Calculated properties

When PuCl3 (space group No. 176) is calculated with SOGGA, the largest local spin magnetic moment μ_spin is 4.998 Bohr magnetons.